Simulation summary

## Ca₂Ni₃Sn (#166)
DFT-r2SCAN results
D(EF) with spin-orbit interaction: 0.58 per eV per atom

## Mg₃Sb (#221)
DFT-r2SCAN results
D(EF) with spin-orbit interaction: 0.37 per eV per atom

## Au₄Pd₅ (#12)
DFT-r2SCAN results
D(EF) with spin-orbit interaction: 0.74 per eV per atom

## BaRh₄Sn₂Sr (#187)
DFT-r2SCAN results
D(EF) with spin-orbit interaction: 0.62 per eV per atom

## Mg2SnBi (P1)
r2SCAN+rVV10 results
D(EF) with spin-orbit interaction: 0.07 per eV per atom

## AuSc₂Zn₂ (#107)
DFT-r2SCAN results
D(EF) with spin-orbit interaction: 0.44 per eV per atom

## CoPTa (#62)
DFT-r2SCAN results
D(EF) with spin-orbit interaction: 0.42 per eV per atom
cohesive energy Ec including the spin-orbit interaction: 5.97 eV per atom

## Au₃Ba₂Ge₄Sn (#115)
DFT-r2SCAN results
D(EF) with spin-orbit interaction: 0.32 per eV per atom

## CoIr₂Rh (#8)
DFT-r2SCAN results
D(EF) with spin-orbit interaction: 0.90 per eV per atom
cohesive energy Ec including the spin-orbit interaction: 5.67 eV per atom

## Na₂O₇Os₂ (#74)
DFT-r2SCAN results
D(EF) with spin-orbit interaction: 0.18 per eV per atom
cohesive energy Ec including the spin-orbit interaction: 4.83 eV per atom

## GdGe₂Pt₂ (#129)
DFT-r2SCAN results
D(EF) with spin-orbit interaction: 0.49 per eV per atom

## Ag₂Li₂Sb₂Sr (#166)
DFT-r2SCAN results
D(EF) with spin-orbit interaction: 0.09 per eV per atom

## Bi₂Hf₆Ir (#189)
DFT-r2SCAN results
D(EF) with spin-orbit interaction: 0.51 per eV per atom

## AsHgP (#2)
r2SCAN+rVV10 results
D(EF) with spin-orbit interaction: 0.28 per eV per atom

## WMoTeS3 (P3m1)
r2SCAN+rVV10 results
D(EF) with spin-orbit interaction: 0.06 per eV per atom

## Ir₃RhV₂ (#65)
DFT-r2SCAN results
D(EF) with spin-orbit interaction: 0.66 per eV per atom
cohesive energy Ec including the spin-orbit interaction: 6.13 eV per atom

## Ag₂Al₃Au₈ (#65)
DFT-r2SCAN results
D(EF) with spin-orbit interaction: 0.30 per eV per atom

## NbSn (#63)
DFT-r2SCAN results
D(EF) with spin-orbit interaction: 0.47 per eV per atom

## Ni₇Sn (#187)
DFT-r2SCAN results
D(EF) with spin-orbit interaction: 1.25 per eV per atom

## Ag₂Te (#164)
r2SCAN+rVV10 results
D(EF) with spin-orbit interaction: 0.003 per eV per atom

## CaMg4Pt2 (P42/mnm)
DFT-r2SCAN results
D(EF) with spin-orbit interaction: 0.41 per eV per atom
cohesive energy Ec including the spin-orbit interaction: 3.40 eV per atom

## Ba₃GaInSn₂ (#44)
DFT-r2SCAN results
D(EF) with spin-orbit interaction: 0.35 per eV per atom

## Cu₂LaO₄S₂Sb₂ (#139)
r2SCAN+rVV10 results
D(EF) with spin-orbit interaction: 0.27 per eV per atom

## Pt₂Sc₂Sn (#127)
DFT-r2SCAN results
D(EF) with spin-orbit interaction: 0.43 per eV per atom

## LaMg2Zn2Sn2 (R-3m)
DFT-r2SCAN results
D(EF) with spin-orbit interaction: 0.26 per eV per atom

## Ni₄P₁₆W (#15)
DFT-r2SCAN results
D(EF) with spin-orbit interaction: 0.39 per eV per atom
cohesive energy Ec including the spin-orbit interaction: 4.12 eV per atom

## CuInSn₄ (#15)
DFT-r2SCAN results
D(EF) with spin-orbit interaction: 0.41 per eV per atom

## Ga₂La₂Te (#166)
r2SCAN+rVV10 results
D(EF) with spin-orbit interaction: 0.26 per eV per atom

## GePtRh (#216)
DFT-r2SCAN results
D(EF) with spin-orbit interaction: 0.35 per eV per atom

## IrMg₆RhSr₂ (#225)
DFT-r2SCAN results
D(EF) with spin-orbit interaction: 0.42 per eV per atom

## Mg₈Pd₂Pt (#71)
DFT-r2SCAN results
D(EF) with spin-orbit interaction: 0.29 per eV per atom

## Hf₄Ir₃Pd (#6)
DFT-r2SCAN results
D(EF) with spin-orbit interaction: 0.71 per eV per atom